First-principles data

- Sm3SbO3 [C2/m]: r2SCAN second-order elastic constant C44 41.2 GPa, second-order elastic constant C55 47.4 GPa, second-order elastic constant C66 42.0 GPa, second-order elastic constant C15 4.3 GPa, second-order elastic constant C25 2.5 GPa, second-order elastic constant C35 -7.3 GPa
- SnInSe [P-3m1]: r2SCAN+rVV10 average on-site harmonic force constant for indium 103 N/m, average on-site harmonic force constant for tin 161 N/m, average on-site harmonic force constant for selenium 85 N/m
- MnRb3O3 [P21/c]: HSE06 magnitude of the largest Mn magnetic moment within atomic spheres 3.12 μB
- (118)-oriented Hg4MgO5 surface [I-4m2]: r2SCAN+rVV10 specific surface energy 0.65 J/m^2
- In2MgSiP4 [I-42m]: r2SCAN+rVV10 V/N 23.0 Å³/atom
- MgK2GeTe4 [I-42m]: r2SCAN+rVV10 electron eff. mass (ab plane) 0.36 m_e, effective electron mass in the c direction 0.40 m_e
- delafossite CuAlO2 [R-3m]: vdW-DF2 theoretical largest Eg near the Fermi energy 2.192 eV, theoretical energy of the lowest unoccupied state relative to the highest occupied state 2.192 eV
- HgAg4Ge2S7 [Cc]: r2SCAN second-order elastic constant C44 14.1 GPa, second-order elastic constant C55 17.3 GPa, second-order elastic constant C66 11.8 GPa, second-order elastic constant C15 7.1 GPa, second-order elastic constant C25 1.3 GPa, second-order elastic constant C35 5.8 GPa
- rutile MoO2: r2SCAN+U density of states at the Fermi level 0.096 per eV per atom
- GaTi3O [Cmcm]: r2SCAN second-order elastic constant C11 223 GPa, second-order elastic constant C12 144 GPa, second-order elastic constant C13 140 GPa, second-order elastic constant C22 236 GPa, second-order elastic constant C23 98.2 GPa, second-order elastic constant C33 277 GPa
- Hf2Ge [I4/mcm], -1.5% uniaxial deformation along [110]: r2SCAN+D3(BJ)+SOC (remark: doubtful) near-Fermi-level density of states (DOS, window half-width ≈ 0.2 eV) 0.359 states/eV per atom
- Mn7Ti5 [P-3m1]: r2SCAN average Bader charge of Ti 1.06 e, average Bader charge of Mn -0.76 e
- NbSr5N5 [Pbcm]: r2SCAN energy above hull (E_hull) 0.0 meV atom⁻¹, cohesive energy Ec 4.67 eV per atom, crystallographic density Dx 4.74 g/cm³
- CuSi2P3 [Cc], holes: r2SCAN with spin–orbit coupling (remark: The undoped crystal's own electrons and holes change the coefficient by 10 μV/K or more up to 10¹⁸ per cm³ at 600 K and up to 10¹⁹ at 900 K, and the second set's often at heavier doping and lower temperature too. Those values, of which some even have their sign reversed, hang on the gap, and on giving electrons and holes the same relaxation time. r2SCAN usually makes a gap too narrow. HSE06 gives these bands a gap of 0.98 eV) Seebeck coefficient at 900 K and a carrier concentration of 1e+18 cm⁻³ -59 uV/K, Seebeck coefficient at 900 K and a carrier concentration of 1e+19 cm⁻³ 193 uV/K, Seebeck coefficient at 900 K and a carrier concentration of 1e+20 cm⁻³ 270 uV/K, Seebeck coefficient at 900 K and a carrier concentration of 1e+21 cm⁻³ 98 uV/K
- TiBa2Se4 [P21/m], Vac_Ba^0 (11-fold site), 28-atom host supercell: r2SCAN cell spin magnetic moment 1.999 μB, maximum spin magnetic moment on a single atom 0.250 μB
- ScHfTe3 [R-3]: r2SCAN rms group velocity of electrons at the Fermi energy 3.33 10⁵ m/s, ωp (E ∥ a) 2.23 eV, b-axis plasma frequency 2.23 eV, ħω_p,c 1.65 eV
- V2CrAg2Te6 [C2/m]: r2SCAN+rVV10 enthalpy of formation -0.31 eV per atom
- Zn7Hf [Fm-3m]: PET-OMat-S (machine-learned potential) (remark: without LO-TO splitting) maximum zone-center phonon frequency (no LO-TO splitting) 184 cm-1
- chalcopyrite CuBSe2, biaxially strained by +1% in the (001) plane: PET-MAD-S 1.6 (machine-learned potential) V/N 17.1 Å³/atom
- (11-20)-oriented Hf2AsP surface [R3m], d_slab = 5.5 Å: PET-OMAD-S (machine-learned potential) specific surface energy 1.81 J/m^2
- RbCsH2Te2 [Pm], SL with (m, n) = (1, 1): r2SCAN+D3(BJ)-ATM enthalpy of formation -0.66 eV per atom
- CuLaBaSe3 [Pnma]: r2SCAN+rVV10 La NQCC (absolute value) 16.4 MHz, highest NQR transition frequency for La 3.30 MHz, principal EFG component Vzz at the Cu site 2.72 ×10²¹ V/m², Cu quadrupolar asymmetry parameter ηQ 0.05, Cu NQCC (absolute value) 14.4 MHz, highest NQR transition frequency for Cu 7.22 MHz
- AuTi2ZrC [P4/mmm]: r2SCAN V/N 15.8 Å³/atom
- CdP2 [Pna21]: HSE06 hole Fermi surface complexity factor (HSE06) 2.2, HSE06 hole effective mass along the lightest direction 0.48 m_e, HSE06 hole effective mass along the heaviest direction 1.34 m_e, smallest HSE06 direct gap between the top two valence bands near the band edge 0.08 eV, assured valence-band Fermi surface complexity factor Nv*K* from HSE06 2.2, assured m*_DOS,h (HSE06) 1.04 m_e
- Cu2ZnGa2Se5 [Cm]: MACE-MPA-0 (machine-learned potential) softest optical mode frequency at q = 0 (negative if unstable) 47.98 cm-1
- Zn2GeSiP4 [I-4]: r2SCAN bulk modulus B0 89 GPa
- Pd4W [I4/m]: r2SCAN crystallographic density Dx 13.68 g/cm³, average distance from each atom to its closest neighbor 2.713 angstrom, cell length a 6.215 angstrom, c lattice constant 3.832 angstrom, mean distance between the palladium site and the 12 closest atoms 2.760 angstrom
- NiLiH3 [Pm-3m], holes: HSE06 with spin–orbit coupling Seebeck coefficient at 900 K and a carrier concentration of 1e+18 cm⁻³ -4 uV/K, Seebeck coefficient at 900 K and a carrier concentration of 1e+19 cm⁻³ -4 uV/K, Seebeck coefficient at 900 K and a carrier concentration of 1e+20 cm⁻³ -4 uV/K, Seebeck coefficient at 900 K and a carrier concentration of 1e+21 cm⁻³ -4 uV/K
- Ga2FeTe4 [P-42m]: HISS (remark: not the ground state) theoretical electronic band gap 1.30 eV
- LiBa3CeMgCd4As7 [R3m]: r2SCAN rigidity modulus 31 GPa, tensile modulus 77 GPa
- KTlO2 [R-3m]: HSE06 theoretical electronic band gap 2.08 eV
- SnAl2Te [I-42d]: r2SCAN+rVV10 rigidity modulus 26.1 GPa, tensile modulus 66.4 GPa, lateral contraction ratio ν 0.27, crystallographic density Dx 4.15 g/cm³, hydrostatic bulk modulus 48.3 GPa, elastic anisotropy (universal index) 0.51